Calculations on Rh(100) deposited on Sr2Nb2O7(010) with r2SCAN+rVV10 (remark: this method failed a lab check: work of separation) yield a W_sep of 0.94 J/m².

With r2SCAN+rVV10, we obtain for Cu2WS4(001) deposited on CuBSe2(101) a W_sep of 0.42 J/m², a shortest film–substrate distance of 2.29 Å and an interface dipole Δ of -0.23 eV.

With r2SCAN+rVV10, we obtain for Mo(100) deposited on TiC(100) a W_sep of 5.22 J/m², a shortest film–substrate distance of 2.08 Å and a work function difference (Mo minus TiC) of -0.557 eV.

With r2SCAN+rVV10, we obtain for CaMg2As2(0001) deposited on trigonal Si3N4(10-10) a W_sep of 1.96 J/m², a shortest film–substrate distance of 1.95 Å and an interface dipole Δ of -0.95 eV.

Calculations on Pnma Co2Si(001) on Fm-3m CaSe(100) with r2SCAN+rVV10 (remark: this method failed a lab check: work of separation) yield a W_sep of 0.950 J/m².

With r2SCAN+rVV10, we obtain for Fm-3m Pt(110) on I-42d MgGeP2(110) (remark: this method failed a lab check: work of separation) a W_sep of 3.70 J/m².

With r2SCAN+rVV10, we obtain for Fm-3m NiSi2(110) on Pmmn Cu3Sn(100) a W_sep of 2.11 J/m², a shortest film–substrate distance of 2.34 Å and a work function difference (NiSi2 minus Cu3Sn) of -0.0277 eV.

With r2SCAN+rVV10, we obtain for Pnma SrRuO3(010) on Pm-3m SrTiO3(100) (remark: this method failed a lab check: work of separation) a W_sep of 3.17 J/m².

Calculations on SrPd2(110) deposited on rhombohedral LaAlO3(10-14) with r2SCAN+rVV10 (remark: this method failed a lab check: work of separation) yield a W_sep of 1.48 J/m².

With r2SCAN+rVV10, we obtain for TiW(110) [bcc (110)] deposited on NbRh3(110) a W_sep of 5.12 J/m², a shortest film–substrate distance of 2.33 Å and a work function difference (TiW minus NbRh3) of 0.30 eV.

Calculations on InP(110) deposited on ZnGa2O4(110) with r2SCAN+rVV10 yield a W_sep of 1.22 J/m², a shortest film–substrate distance of 2.20 Å and an interface dipole Δ of -0.567 eV.

With r2SCAN+rVV10, we obtain for the Pd(001)/Ta2O5(100) interface (remark: this method failed a lab check: a work of adhesion's change between two substrates) a W_sep of 1.19 J/m², an interfacial work of adhesion (bounded above by 2γ of the metal) of 1.19 J/m² and a contact angle of 116 degrees.

Calculations on I-4 BAsO4(100) on F-43m CdTe(110) with r2SCAN+rVV10 yield a W_sep of 0.379 J/m², a shortest film–substrate distance of 2.40 Å and an interface dipole Δ of -0.310 eV.

With r2SCAN+rVV10, we obtain for Ag(110) deposited on LiTa3O8(110) (remark: this method failed a lab check: work of separation) a W_sep of 0.58 J/m².

Calculations on ε-GaSe(0001) deposited on TiO2(110) (P4_2/mnm) with r2SCAN+rVV10 yield a W_sep of 0.266 J/m², a shortest film–substrate distance of 3.06 Å and an interface dipole Δ of -0.123 eV.

With r2SCAN+rVV10, we obtain for the Au(111)/β-gallia-structured Ga2O3(010) interface (remark: this method failed a lab check: a work of adhesion's change between two substrates) a W_sep of 1.14 J/m², an interfacial work of adhesion (bounded above by 2γ of the metal) of 1.14 J/m² and a contact angle of 94 degrees.

With r2SCAN+rVV10, we obtain for ZrS(001) deposited on Nb3B2(100) a W_sep of 2.13 J/m², a shortest film–substrate distance of 2.45 Å and a work function difference (ZrS minus Nb3B2) of -0.621 eV.

With r2SCAN+rVV10, we obtain for Cu(100) deposited on Ca3Ti2O7(100) (remark: this method failed a lab check: work of separation) a W_sep of 1.01 J/m².

Calculations on InGa3N4(010) [wurtzite (11-20)] deposited on AlGaN2(100) [wurtzite (11-20)] with r2SCAN+rVV10 yield a W_sep of 4.76 J/m², a shortest film–substrate distance of 1.84 Å and an interface dipole Δ of 0.0240 eV.

Calculations on Ti(0001) deposited on Ag2ZnSiS4(010) with r2SCAN+rVV10 (remark: this method failed a lab check: work of separation) yield a W_sep of 2.32 J/m².

Calculations on I4/mmm Sr4P2O(101) on P-3m1 SrMg2Sb2(0001) with r2SCAN+rVV10 yield a W_sep of 1.06 J/m², a shortest film–substrate distance of 1.98 Å and an interface dipole Δ of -2.39 eV.

Calculations on RuAl(100) deposited on Ca4As2O(001) with r2SCAN+rVV10 (remark: this method failed a lab check: work of separation) yield a W_sep of 2.30 J/m².

Calculations on MnPt(001) deposited on LaCuOS(001) with r2SCAN+rVV10 (remark: this method failed a lab check: work of separation) yield a W_sep of 2.39 J/m².

Calculations on BeTe(110) deposited on SiGe(110) with r2SCAN+rVV10 yield a W_sep of 1.80 J/m², a shortest film–substrate distance of 2.23 Å and an interface dipole Δ of -0.591 eV.